Computed values

SevenNet-0 (machine-learned potential) run on PdRuF6 [R-3, No. 148] finished: cell volume (hexagonal axes, 24 atoms) = 340.4 Å³
PBE run on Nb6SnSb [Pm-3, No. 200] finished: cell volume (8 atoms) = 149.5 Å³
r²SCAN+D4 run on aluminum antimonate [P-421m, No. 113] finished: cell volume = 121.8 Å³, number of atoms in the cell = 12, volume per atom = 10.15 Å³
PBEsol run on WMoN2 [P3m1, No. 156] finished: cell volume = 79.44 Å³, number of atoms in the cell = 8, volume per atom = 9.930 Å³
r²SCAN-L run on SnGeCSi5 [P222, No. 16] finished: cell volume = 152.0 Å³, number of formula units Z = 1, volume per atom = 19.01 Å³
MACE-MPA-0 (machine-learned potential) run on Ni3Pd3Ga2 [Pmmm, No. 47] finished: cell volume = 106.8 Å³, number of formula units Z = 1
r²SCAN run on Pt3Ge2 [Cmcm, No. 63] finished: cell volume = 323.6 Å³, number of formula units Z = 4, volume per atom = 16.18 Å³
PBE run on Au2Bi [Fd-3m, No. 227] finished: cell volume = 528.5 Å³, number of formula units Z = 8
r²SCAN run on VCr3Ru4Pt3Be3 [Pmm2, No. 25] finished: cell volume (28 atoms) = 346.4 Å³
PBEsol run on IrCuAl4 [P4/mmm] finished: cell volume = 99.53 Å³, number of atoms in the cell = 6
PBEsol+D3(BJ) run on tetragonal SiS2 [I-42d] finished: cell volume (Z = 4) = 241.4 Å³
r²SCAN run on Nb2VC2 [R-3m, No. 166] finished: cell volume (hexagonal axes) = 180.3 Å³, number of atoms in the cell = 15
r²SCAN run on PbFCl-type calcium hydride chloride finished: cell volume (Z = 2) = 100.1 Å³
PET-OMAD-S (machine-learned potential) run on TiSi2O6 [C222, No. 21] finished: cell volume = 282.8 Å³, number of formula units Z = 2
PET-OMAD-S (machine-learned potential) run on Ga2NAs [P3m1, No. 156] finished: cell volume (4 atoms) = 66.58 Å³
PBEsol run on La3NiCu3 [C2/m, No. 12] finished: cell volume (Z = 4) = 607.7 Å³, volume per atom = 21.70 Å³
r²SCAN+U run on CrF2 [Cmce] finished: cell volume = 327.8 Å³, number of atoms in the cell = 24
SOGGA11 run on Y3Zn2CdIn6 [C2/m] finished: cell volume = 586.9 Å³, number of formula units Z = 2, volume per atom = 24.45 Å³
r²SCAN+rVV10 run on ZnPtO3 [R3c, No. 161] finished: cell volume (hexagonal axes) = 314.4 Å³, number of formula units Z = 6
HSE12s run on LiB6C [Amm2, No. 38] finished: cell volume (32 atoms) = 234.7 Å³, volume per atom = 7.335 Å³
PET-OMAD-S (machine-learned potential) run on osmium diselenide [Pa-3, No. 205] finished: cell volume = 209.0 Å³, number of atoms in the cell = 12
PBE run on B20 osmium monosilicide finished: cell volume = 109.8 Å³, number of atoms in the cell = 8
PET-OMat-S (machine-learned potential) run on WSO6 [P6/mmm, No. 191] finished: cell volume (Z = 3) = 316.8 Å³
HSE06+D3 run on Cs4Na3CaAsTe3 [C2/m, No. 12] finished: cell volume = 1753 Å³, number of atoms in the cell = 48
r²SCAN run on La4N2Se3 [C2/c, No. 15] finished: cell volume = 920.5 Å³, number of formula units Z = 4
PBEsol run on Y2Zr2BiSb [I4mm, No. 107] finished: cell volume (Z = 2) = 299.5 Å³, volume per atom = 24.96 Å³
PET-MAD-S 1.6+D3(BJ) (machine-learned potential) run on RaIn2Br6 [R3, No. 146] finished: cell volume (hexagonal axes) = 1035 Å³, number of atoms in the cell = 27
PET-OMAD-S (machine-learned potential) run on SnGe2Se2Te [P3m1, No. 156] finished: cell volume (Z = 1) = 148.5 Å³
PET-OMAD-S (machine-learned potential) run on Li2CuAgS2 [P-4m2, No. 115] finished: cell volume = 93.06 Å³, number of formula units Z = 1
PBEsol run on Ti3N2P2 [P21/m, No. 11] finished: cell volume (14 atoms) = 208.6 Å³, volume per atom = 14.90 Å³
HSE06 run on HfTiSn2O6 [R3, No. 146] finished: cell volume (hexagonal axes) = 551.1 Å³, number of atoms in the cell = 30, volume per atom = 18.37 Å³
optPBE-vdW run on Pd4Cd3Al [I4/mmm] finished: cell volume = 272.1 Å³, number of formula units Z = 2